Computed values

Nb6WAl in #65 / PET-MAD-S 1.6 (machine-learned potential) / volume: 17.6 Å^3/atom
TiTa3Nb4 in P4/mmm / DFT (r2SCAN) / maximum ρλ over the transport axes: 5.08 ×10⁻¹⁶ Ω m² / charge-current spin polarization P_j: 13 %
HfRh5P in #123 / DFT (r2SCAN) / Hf 5d partial density of states at the Fermi level per eV per Hf atom: 0.18 / Rh 4d partial density of states at the Fermi level per eV per Rh atom: 0.59 / P 3p partial density of states at the Fermi level per eV per P atom: 0.12
Pr2Zr2O5S2 in #139, at 10 GPa / DFT (PBEsol) / maximum local spin moment: 1.877 μ_B
beta-dysprosium dihydride / DFT (r2SCAN) / CIE 1976 lightness: 50 / color coordinate a*: -12 / CIE 1976 b* coordinate: -17 / chroma (C*_ab): 21
SrPd7Sn2P2 in #12 / DFT (r2SCAN) / Pd 4d orbital occupancy per atom: 9.3 / band center ε_4d − E_F of occupied Pd states: -3.35 eV / Sn 5s orbital occupancy per atom: 1.5 / band center ε_5s − E_F of occupied Sn states: -7.59 eV / Sn 5p orbital occupancy per atom: 2.5 / band center ε_5p − E_F of occupied Sn states: -3.56 eV
Y3RhAg in #12 / DFT (r2SCAN) / CIE 1976 lightness: 75 / color coordinate a*: 2 / CIE 1976 b* coordinate: 5 / chroma (C*_ab): 5
Ba2AlRuO6 in #225 / DFT (r2SCAN) / per-axis rms displacement of Ba atoms from equilibrium at 298 K: 0.063 Å / per-axis rms displacement of Al atoms from equilibrium at 298 K: 0.067 Å / per-axis rms displacement of Ru atoms from equilibrium at 298 K: 0.048 Å / per-axis rms displacement of O atoms from equilibrium at 298 K: 0.072 Å
YHf2P3 in #71 / DFT (r2SCAN) / elastic stiffness C11: 230 GPa / elastic stiffness C12: 36.6 GPa / elastic stiffness C13: 123 GPa / elastic stiffness C22: 308 GPa / elastic stiffness C23: 36.7 GPa / elastic stiffness C33: 231 GPa
Rb2Tl2Te2S in C2/m / hybrid DFT (HSE06) / calculated electronic band gap E_g with SOC included: 0.00 eV
vertical InOCl/MoO3 heterostructure of monolayers / r2SCAN+rVV10 with HSE06 band edges / CBO (InOCl − MoO3): 2.08 eV
NaAgSnI4 in #74 / r2SCAN+rVV10 / volume: 37.4 Å^3/atom
barytocalcite barium calcium carbonate, p-type conduction / HSE06 + spin-orbit coupling / maximum power factor divided by relaxation time at 300 K: 7.5 ×10¹⁰ W/(m K² s) / maximum power factor divided by relaxation time at 600 K: 16 ×10¹⁰ W/(m K² s) / maximum power factor divided by relaxation time at 900 K: 23 ×10¹⁰ W/(m K² s)
ZnO (zinc(II) oxide) in #156, negative charge carriers (e⁻) / HSE06 + spin-orbit coupling / absolute Seebeck coefficient S(T = 600 K) at doping level N = 1e+19 cm⁻³: -214 μV/K / absolute Seebeck coefficient S(T = 600 K) at doping level N = 1e+20 cm⁻³: -75 μV/K
BaTaF7 in #205, F interstitial, in the growth that favours it most / r2SCAN with HSE06 band edges / formation energy in the +1 charge state with the Fermi level at the valence band maximum: 0.49 eV / formation energy in the 0 charge state with the Fermi level at the valence band maximum: 2.36 eV / formation energy in the -1 charge state with the Fermi level at the valence band maximum: 4.89 eV
trigonal TiSe2(0001) contact on monoclinic BiSe2(100) / r2SCAN+rVV10 with HSE06 band edges (remark: this method failed a lab check: a barrier's change between two metals on one substrate) / p-type Schottky barrier: 0.234 eV
K2MnH6 in #225, Al substituting for Mn, 1 in 4 / LAK / calculated maximum gap around the Fermi energy: 2.252 eV / calculated energy gap between occupied and unoccupied states: 0.000 eV
La3Al2MoO9 in #164 / r2SCAN+U / La 5d orbital occupancy per atom: 1.1 / La 5d-band center vs. VBM (occupied states): -4.61 eV / La 4f orbital occupancy per atom: 0.2 / La 4f-band center vs. VBM (occupied states): -3.49 eV / Al 3p orbital occupancy per atom: 0.6 / Al 3p-band center vs. VBM (occupied states): -5.92 eV
ZnTeO4 in #13, at 8 GPa / hybrid DFT (HSE06) (remark: without LO-TO splitting) / maximum zone-center phonon frequency (no LO-TO splitting): 854 cm⁻¹
glassy (Li2O)0.2(GeO2)0.8 / r2SCAN+rVV10 (remark: a learned potential made the glass) / volumetric mass density: 3.97 g/cm^3
Ga4PNSb2 in #38 / hybrid DFT (HSE06) / v_t (polycrystal): 2.168 km/s / θ_D from the mean sound velocity: 260.1 K
La2ZnFeO6 in C2/m / r2SCAN with the gap of HSE06, with independent particles / 193 nm k value of the film: 0.53 / index of refraction of the film at 193 nm: 2.21
Mn5S6 in C2/m / DFT (r2SCAN) / Mn 3d partial density of states at the Fermi level per eV per Mn atom: 0.23 / S 3p partial density of states at the Fermi level per eV per S atom: 0.31
Sn2BiScSe2S3 in #8 / DFT (PBEsol) / hole conductivity effective mass (directional harmonic mean): 0.259 m₀